First-principles data

Task: estimate the r²SCAN result for GaO (gallium monoxide) (Immm) (at T = 300 K).
Answer: cubic-to-harmonic force ratio in percent at classical thermal displacements 15, percent 4-phonon contribution to τ⁻¹ of heat-carrying phonons 11 and percent of lattice heat conduction due to interband phonon tunneling 2

Task: estimate the r²SCAN result for scheelite-type silver pertechnetate (at T = 300 K).
Answer: cubic-to-harmonic force ratio in percent at classical thermal displacements 15, percent 4-phonon contribution to τ⁻¹ of heat-carrying phonons 23 and percent of lattice heat conduction due to interband phonon tunneling 31

Task: estimate the r²SCAN+U result for CaFeSnP3O12 (R3c) (at T = 300 K).
Answer: cubic-to-harmonic force ratio in percent at classical thermal displacements 13

Q: What does r²SCAN give for Cs2NaGaF6 (R-3m) (at 300 K)?
A: The cubic-to-harmonic force ratio in percent at classical thermal displacements is 25, the percent 4-phonon contribution to τ⁻¹ of heat-carrying phonons is 13 and the percent of lattice heat conduction due to interband phonon tunneling is 17.

Task: estimate the r²SCAN+rVV10 result for Ru2Rb3Cl9 (P63/mmc) (at T = 300 K).
Answer: cubic-to-harmonic force ratio in percent at classical thermal displacements 20, percent 4-phonon contribution to τ⁻¹ of heat-carrying phonons 17 and percent of lattice heat conduction due to interband phonon tunneling 21

Q: What does r²SCAN+U give for VTi2O6 (Pnnm) (at T = 300 K)?
A: The cubic-to-harmonic force ratio in percent at classical thermal displacements is 14, the percent 4-phonon contribution to τ⁻¹ of heat-carrying phonons is 8 and the percent of lattice heat conduction due to interband phonon tunneling is 16.

Q: What does r²SCAN give for GaIrFeHf (F-43m) (at T = 600 K)?
A: The cubic-to-harmonic force ratio in percent at classical thermal displacements is 17, the percent 4-phonon contribution to τ⁻¹ of heat-carrying phonons is 10 and the percent of lattice heat conduction due to interband phonon tunneling is 3.

Q: What does r²SCAN give for AlGaCu2Se2S2 (C2) (at T = 300 K)?
A: The cubic-to-harmonic force ratio in percent at classical thermal displacements is 21, the percent 4-phonon contribution to τ⁻¹ of heat-carrying phonons is 13 and the percent of lattice heat conduction due to interband phonon tunneling is 2.

Q: What does r²SCAN+rVV10 give for Cu2Al2Te3S (C2) (at 300 K)?
A: The cubic-to-harmonic force ratio in percent at classical thermal displacements is 20, the percent 4-phonon contribution to τ⁻¹ of heat-carrying phonons is 14 and the percent of lattice heat conduction due to interband phonon tunneling is 1.

Task: estimate the r²SCAN result for Zr3Tl2OF12 (R-3m) (at T = 300 K).
Answer: cubic-to-harmonic force ratio in percent at classical thermal displacements 15, percent 4-phonon contribution to τ⁻¹ of heat-carrying phonons 13 and percent of lattice heat conduction due to interband phonon tunneling 52

Task: estimate the r²SCAN result for Sn2TiO6 (P42/mnm) (at T = 600 K).
Answer: cubic-to-harmonic force ratio in percent at classical thermal displacements 20, percent 4-phonon contribution to τ⁻¹ of heat-carrying phonons 8 and percent of lattice heat conduction due to interband phonon tunneling 9

Q: What does r²SCAN give for Al4CdO7 (C2/c) (at T = 300 K)?
A: The cubic-to-harmonic force ratio in percent at classical thermal displacements is 14, the percent 4-phonon contribution to τ⁻¹ of heat-carrying phonons is 5 and the percent of lattice heat conduction due to interband phonon tunneling is 7.